We ran r2SCAN with HSE06 band edges on a tin atom occupying a gallium lattice site in zincblende gallium(III) arsenide (remark: further charges may be stable) and found that its trap depth E<sub>c</sub> − E<sub>t</sub> (0/+) is 0.01 eV. In experiments on GaAs (F-43m), the defect level below the conduction band is 5.82 meV (for Sn, donor, Ga site).

When a niobium atom occupying a titanium lattice site in pre-perovskite PTO is calculated with r2SCAN with HSE06 band edges, the trap depth E<sub>c</sub> − E<sub>t</sub> (0/+) is 0.34 eV.

We ran DD-RSH-CAM on a vanadium atom occupying an indium lattice site in Ba<sub>3</sub>InSe<sub>4</sub>Br (I4/mcm, #140) and found that its trap depth E<sub>c</sub> − E<sub>t</sub> (0/+) is 3.03 eV and its trap level E<sub>t</sub> − E<sub>v</sub> (-/0) is 2.34 eV.

We ran r2SCAN with HSE06 band edges on a nitrogen interstitial in yttrium scandium nitride Y<sub>2</sub>ScN<sub>3</sub> (P-3m1, #164) and found that its trap depth E<sub>c</sub> − E<sub>t</sub> (+/2+) is 0.60 eV, its trap level E<sub>t</sub> − E<sub>v</sub> (0/+) is 0.78 eV, its trap depth E<sub>c</sub> − E<sub>t</sub> (0/+) is 0.22 eV, its trap level E<sub>t</sub> − E<sub>v</sub> (-/0) is 0.89 eV and its trap depth E<sub>c</sub> − E<sub>t</sub> (-/0) is 0.10 eV.